Cs₃Ge₂I₂Cl₅ (space group I4/mmm, #139) by r2SCAN+rVV10 => total magnetic moment 0.00 μB per formula unit
Nb₂TiVS₈ (space group Cm, #8) by r²SCAN (remark: another spin order may be lower) => total magnetic moment per formula unit 1.93 μB